Calculations on Al₄Np in Imma with GGA-PBEsol (remark: not the ground state) yield a total magnetization of 4.09 μB per formula unit. With r²SCAN, we obtain for RhKCsF₆ in P3m1 (remark: another spin order may be lower) a magnetic moment of 1.00 μB/formula unit. Calculations on Cu₂Rh₂LaSm in Imm2 with GGA-PBEsol (remark: another spin order may be lower) yield a net moment of 5.76 μB/formula unit. With HSEsol, we obtain for A15 niobium-tin a magnetic moment of 0.71 μB/formula unit.